## BaScSn (space group P4/nmm, no. 129)
HISS results
unit-cell volume: 204.8 Å³
number of atoms in the cell: 6
volume per atom: 34.13 Å³

## SrPt3Ge (space group P4/nmm, no. 129)
r2SCAN meta-GGA results
cell volume: 193.2 Å³
number of atoms in the cell: 10

## Hf4NiGe4 (space group C2/m, no. 12)
DFT (PBEsol) results
unit cell volume (Z = 2): 303.3 Å³
volume per atom: 16.85 Å³

## AgCu (space group Cmmm, no. 65)
DFT (PBEsol) results
volume of the conventional unit cell: 224.9 Å³
number of atoms in the cell: 16